Calculated properties

Ca₂Ir₂In in C2/c by r2SCAN => V_zz at the Ca nucleus 3.13 ×10²¹ V/m², η_Q(Ca) 0.66, modulus of the calcium nuclear quadrupole coupling e²Qq/h 3.09 MHz, highest Ca NQR frequency 0.631 MHz, V_zz at the In nucleus -17.1 ×10²¹ V/m², η_Q(In) 0.56
La4As3Se in P2/c by r²SCAN+rVV10 => mean La Bader volume 23.1 Å³, mean As Bader volume 35.4 Å³, mean Se Bader volume 34.1 Å³
ZnMoN₂ in R3m by r2SCAN => mean atomic volume 9.8 Å³/atom
Sr₂Pd₂Si in Fdd2 by r2SCAN => product of resistivity and electron mean free path along the least favourable axis 236 ×10⁻¹⁶ Ω m²
PdSc on amorphous SiO2 by r²SCAN with HSE06 band edges (remark: a learned potential made the glass; doubtful) => E_F − E_v at the interface 5.76 eV
C₂₂H₂₂CoN₄O₆ in P1̄ by HSE06 => calculated 1L band gap 3.06 eV
In₂AlAs₂Sb in I4̄m2, Se replacing As (Se_As), 1 in 10 by PBEsol => calculated energy gap between occupied and unoccupied states 0.000 eV
Sc3Rh2PdGa3 in P-62m by r2SCAN => σ_abs/V for a small spherical nanoparticle in water at λ = 400–700 nm 16 μm²/μm³, σ_abs/V for a small spherical nanoparticle in water at λ = 700–1350 nm 6.2 μm²/μm³
Pd2AgB in R-3m by r2SCAN => Pd–B nearest-neighbor distance 2.12 Å, Pd–Ag nearest-neighbor distance 2.87 Å
NiCo₅S₈ in F4̄3m by r2SCAN => calculated full band gap of the gapped spin channel 0.39 eV
ordered LaSe₀.₅S₀.₅ in R3̄m by r²SCAN+rVV10 => width of the hyperbolic frequency range 0.00 eV, mean imaginary part of the interband dielectric function from 800 to 2500 nm 23
C16H14N4 in P21/c by r²SCAN+rVV10 => mean atomic volume 9.3 Å³/atom